Calculated properties

MnN₂Cl₂ in C2/m was studied in r2SCAN+rVV10, where its nearest neighbours (N–N) equals 1.09 Å and its nearest neighbours (Mn–Cl) equals 2.53 Å.

CoPd2PtTe6 in R-3 (at 2 GPa) was studied in HSE06 hybrid DFT (remark: doubtful), where its density of states within about 0.2 eV of the Fermi level equals 0.335 states/eV per atom.

Ca3PtAu2 in Cmmm was studied in r2SCAN meta-GGA, where its interband ε2 (0.5 eV) equals 12, its interband ε2 (0.75 eV) equals 3.2, its interband ε2 (1 eV) equals 2.4, its interband ε2 (1.25 eV) equals 5.8, its interband ε2 (1.5 eV) equals 15 and its interband ε2 (2 eV) equals 14.

CuNi₂Au₄Co in P4mm was studied in PBEsol+DMFT, where its largest lasting moment of a d shell in the paramagnet equals 1.721 μB and its largest instantaneous moment of a d shell equals 1.901 μB.

La3Ni7Au2 in R-3m was studied in r2SCAN meta-GGA, where its permittivity at 633 nm (ε1) equals -1.8 and its permittivity at 633 nm (ε2) equals 23.

Within r2SCAN meta-GGA, Ga₂MgSr in Pnma is found to have a plasma frequency of 3.07 eV, a rms Fermi velocity of 4.77 ×10⁵ m/s, a resistivity times mean free path of 26.2 ×10⁻¹⁶ Ω m², a lowest plasma frequency of 2.31 eV, a highest plasma frequency of 3.75 eV and a resistivity times mean free path along best axis of 17.8 ×10⁻¹⁶ Ω m².

A (100) slab of Mn₈Nb₃Zr in P-4m2 was studied in r2SCAN meta-GGA, where its surface energy equals 2.1 J/m².

Ni5Pd4 in I4/mmm was studied in r2SCAN meta-GGA, where its plasma frequency equals 6.20 eV, its rms Fermi velocity equals 3.99 ×10⁵ m/s, its resistivity times mean free path equals 7.27 ×10⁻¹⁶ Ω m², its lowest plasma frequency equals 6.19 eV, its highest plasma frequency equals 6.20 eV and its resistivity times mean free path along best axis equals 6.71 ×10⁻¹⁶ Ω m².

Within r2SCAN meta-GGA, Zr₄MgO₉ in C2/m is found to have an elastic constant (C11) of 229 GPa, an elastic constant (C12) of 118 GPa, an elastic constant (C13) of 158 GPa, an elastic constant (C22) of 293 GPa, an elastic constant (C23) of 92.0 GPa and an elastic constant (C33) of 289 GPa.

AlCoPt in P-62m was studied in r2SCAN meta-GGA, where its formation energy equals -0.5 eV per atom.

GaBP₂ in P-4m2 (uniaxially strained by +0.5% along [001]) was studied in r2SCAN meta-GGA, where its lattice constant a equals 3.484 Å, its lattice constant c equals 5.169 Å, its density equals 3.771 g/cm³, its mean distance to the nearest neighbour equals 2.115 Å, its shortest distance from Ga to its first shell of neighbours equals 2.296 Å and its longest distance from Ga to its first shell of neighbours equals 2.296 Å.

Within HSE06+SOC, CdLuCsTe₃ in Cmcm is found to have a undoped conductivity over relaxation time (a, 900 K) of 8.1e-05 ×10¹⁸ per Ω m s, a undoped conductivity over relaxation time (b, 900 K) of 3.4e-06 ×10¹⁸ per Ω m s and a undoped conductivity over relaxation time (c, 900 K) of 3e-05 ×10¹⁸ per Ω m s.